## MoNi2 in P6/mmm, #191
LAK results
unit-cell volume (Z = 1): 37.78 Å³

## Cd4MgIn3 in R-3m, #166
DFT-PBEsol results
volume of the unit cell (hexagonal axes): 556.4 Å³
number of atoms in the cell: 24
volume per atom: 23.18 Å³

## Cs2AuP in Cmcm, #63
DFT-PBEsol results
conventional cell volume: 529.6 Å³
number of atoms in the cell: 16

## Cs2AgIrCl6 in Fm-3m, #225
vdW-DF3-opt2 results
unit cell volume (40 atoms): 1038 Å³
volume per atom: 25.94 Å³

## Hg2ZnTe3 in Cc, #9
r2SCAN+rVV10 results
cell volume V: 775.2 Å³
number of formula units Z: 4

## NdMg5Sb4 in P-3m1, #164
r2SCAN+rVV10 results
volume of the unit cell (10 atoms): 269.9 Å³
volume per atom: 26.99 Å³

## CoAgSn6 in R-3, #148
DFT-PBEsol results
volume of the unit cell (hexagonal axes): 565.7 Å³
number of formula units Z: 3
volume per atom: 23.57 Å³

## lithium aluminum disulfide (LiAlS2) in I-42d, #122
DFT (LDA) results
conventional cell volume (Z = 4): 304.4 Å³
volume per atom: 19.03 Å³

## Sc3Re2Ge3 in P63/mcm, #193
DFT (r2SCAN) results
volume of the unit cell: 271.7 Å³
number of formula units Z: 2
volume per atom: 16.98 Å³

## ordered Sn0.75Ge0.25O in C2/m, #12
rev-vdW-DF2 results
unit-cell volume (32 atoms): 549.5 Å³
volume per atom: 17.17 Å³

## ordered Ge0.8Si0.2 in C2/m, #12
GFN1-xTB (tight binding) results
cell volume (20 atoms): 477.0 Å³
volume per atom: 23.85 Å³

## BaSrCa3O5 in Cm, #8
DFT-PBEsol results
volume of the conventional unit cell: 312.2 Å³
number of formula units Z: 2

## lithium borocarbide (LiBC) in R3m, #160
vdW-DF3-opt2 results
unit-cell volume (hexagonal axes): 71.37 Å³
number of atoms in the cell: 9

## Ti3Sb in I4/mcm, #140
DFT (r2SCAN) results
conventional cell volume (32 atoms): 582.1 Å³

## ordered Ta0.5Nb0.5Te3 in Pm, #6
r2SCAN+rVV10 results
conventional cell volume: 223.8 Å³
number of atoms in the cell: 8

## Rb2BaInAs2 in Pmc21, #26
r2SCAN+rVV10 results
cell volume V: 406.0 Å³
number of formula units Z: 2
volume per atom: 33.83 Å³